First-principles data

Q: What does r2SCAN+rVV10 shifted to the HSE06 gap give for CoC6O2N6H8 (C2/m)?
A: The refractive index at 589 nm for light polarized at 5° to a is 1.48, the n(589 nm) nearly ⊥ ab is 1.58 and the n_b(589 nm) is 1.87.

Q: What does r2SCAN shifted to the HSE06 gap give for RbHgF2 (Pm)?
A: The principal index of refraction at λ = 589 nm with vibration direction 32° from c is 1.64, the n_b(589 nm) is 1.69 and the refractive index at 589 nm for light polarized at 47° to a is 1.89.

Q: What does r2SCAN shifted to the HSE06 gap give for NaLiPdF6 (P42nm)?
A: The index of refraction at 589 nm for light polarized perpendicular to the c-axis is 1.65 and the index of refraction for c-polarized light (589 nm) is 1.71.

Task: estimate the r2SCAN shifted to the HSE06 gap result for Li₂SnP₂O₇ (P1̄, #2).
Answer: refractive index at 589 nm for light polarized at 24° to a 1.75, n (λ = 589 nm, E at 26° to b) 1.76 and principal index of refraction at λ = 589 nm with vibration direction 37° from c 1.77

Q: What does r2SCAN shifted to the HSE06 gap give for Tl2PbRh2O6 (C2/m)?
A: The n(589 nm) nearly ⊥ ab is 2.96, the n_b(589 nm) is 3.98 and the refractive index at 589 nm for light polarized at 5° to a is 4.67.

Task: estimate the r2SCAN+U shifted to the HSE06 gap result for Na₃UCl₇ (P1, #1).
Answer: principal index of refraction at λ = 589 nm with vibration direction 45° from c 1.70, refractive index at 589 nm for light polarized at 39° to a 1.72 and principal index of refraction at λ = 589 nm with vibration direction 51° from c 1.72

Task: estimate the r2SCAN+rVV10 shifted to the HSE06 gap result for C₂₂H₁₂N₂O₂S (P1̄, #2).
Answer: refractive index at 589 nm for light polarized at 18° to a 1.89, n (λ = 589 nm, E at 25° to b) 2.86 and principal index of refraction at λ = 589 nm with vibration direction 34° from c 3.73

Task: estimate the r2SCAN+rVV10 shifted to the HSE06 gap result for C₇H₉NO₃ (P2₁2₁2₁, #19).
Answer: refractive index at 589 nm for light polarized along a 1.72, n_b(589 nm) 1.67 and index of refraction for c-polarized light (589 nm) 1.68

Task: estimate the r2SCAN shifted to the HSE06 gap result for Th₂N₂S (P3̄m1, #164).
Answer: index of refraction at 589 nm for light polarized perpendicular to the c-axis 2.73 and index of refraction for c-polarized light (589 nm) 2.71

Q: What does r2SCAN shifted to the HSE06 gap give for Na₂SrNpO₄ (P2/m, #10)?
A: The refractive index at 589 nm for light polarized at 38° to a is 1.76, the principal index of refraction at λ = 589 nm with vibration direction 17° from c is 1.90 and the n_b(589 nm) is 1.91.

Task: estimate the r2SCAN+rVV10 shifted to the HSE06 gap result for C7H5Br2O2Re (P21/m).
Answer: principal index of refraction at λ = 589 nm with vibration direction 10° from c 1.98, refractive index at 589 nm for light polarized at 29° to a 2.08 and n_b(589 nm) 2.09

Q: What does r2SCAN shifted to the HSE06 gap give for Sr₅Cr₂N₆ (C2/c, #15)?
A: The principal index of refraction at λ = 589 nm with vibration direction 22° from c is 2.86, the n_b(589 nm) is 2.83 and the refractive index at 589 nm for light polarized at 34° to a is 3.14.

Task: estimate the r2SCAN shifted to the HSE06 gap with spin–orbit coupling result for Lu₂Te₃ (Fddd, #70).
Answer: refractive index at 589 nm for light polarized along a 3.75, n_b(589 nm) 3.74 and index of refraction for c-polarized light (589 nm) 3.75

Task: estimate the r2SCAN shifted to the HSE06 gap result for K4(H3PO4)(HSO4)2(SO4) (P1).
Answer: refractive index at 589 nm for light polarized at 39° to a 1.50, principal index of refraction at λ = 589 nm with vibration direction 42° from c 1.52 and n (λ = 589 nm, E at 55° to b) 1.53

Task: estimate the r2SCAN+rVV10 shifted to the HSE06 gap result for CsCeS₂ (P6₃/mmc, #194).
Answer: index of refraction at 589 nm for light polarized perpendicular to the c-axis 2.11 and index of refraction for c-polarized light (589 nm) 2.02

Q: What does r2SCAN+rVV10 shifted to the HSE06 gap give for W2MoTe2Se4 (P3m1)?
A: The index of refraction at 589 nm for light polarized perpendicular to the c-axis is 4.73 and the index of refraction for c-polarized light (589 nm) is 3.46.

Task: estimate the r2SCAN shifted to the HSE06 gap result for SmMoO₄F (P2₁/c, #14).
Answer: principal index of refraction at λ = 589 nm with vibration direction 31° from c 1.94, refractive index at 589 nm for light polarized at 54° to a 1.99 and n_b(589 nm) 2.00

When VO2 (P21/c) is measured, the refractive index is 2.76 (at 3400 nm) and the refractive index is 2.51 (at 630 nm).
Task: estimate the r2SCAN+U shifted to the HSE06 gap result for VO₂(A) (P4/ncc, #130).
Answer: index of refraction at 589 nm for light polarized perpendicular to the c-axis 2.67 and index of refraction for c-polarized light (589 nm) 2.26

Task: estimate the SCAN result for AuSbAs (P2₁3, #198) (at 4 GPa) (remark: doubtful).
Answer: refractive index at 589 nm 4.005 and extinction coefficient κ (λ = 589 nm) 3.703

Task: estimate the r2SCAN shifted to the HSE06 gap result for LiBaAlF₆ (P2₁/c, #14).
Answer: n_b(589 nm) 1.45, refractive index at 589 nm for light polarized at 31° to a 1.45 and principal index of refraction at λ = 589 nm with vibration direction 31° from c 1.46

Q: What does r2SCAN+rVV10 shifted to the HSE06 gap give for Ba2AlSbTe5 (Pnma)?
A: The refractive index at 589 nm for light polarized along a is 3.52, the n_b(589 nm) is 3.78 and the index of refraction for c-polarized light (589 nm) is 3.54.

Q: What does r2SCAN shifted to the HSE06 gap give for YZnInS₃ (Cmcm, #63)?
A: The refractive index at 589 nm for light polarized along a is 2.74, the n_b(589 nm) is 2.74 and the index of refraction for c-polarized light (589 nm) is 2.68.

Q: What does r2SCAN shifted to the HSE06 gap give for Dy₂OS₂ (Pnma, #62)?
A: The refractive index at 589 nm for light polarized along a is 2.34, the n_b(589 nm) is 2.49 and the index of refraction for c-polarized light (589 nm) is 2.48.

Task: estimate the r2SCAN+rVV10 shifted to the HSE06 gap result for C₂₄H₃₄N₄O₆ (P1̄, #2).
Answer: refractive index at 589 nm for light polarized at 55° to a 1.53, refractive index at 589 nm for light polarized at 41° to a 1.78 and n (λ = 589 nm, E at 35° to b) 1.89